Simulation summary

Formula; Case; Functional; Highest power factor normalised by the relaxation time at 300 K [×10¹⁰ W/(m K² s)]; Highest power factor normalised by the relaxation time at 600 K [×10¹⁰ W/(m K² s)]; Highest power factor normalised by the relaxation time at 900 K [×10¹⁰ W/(m K² s)]
B-type scandium(III) oxide; holes; r2SCAN+SOC; 9.3; 25; 36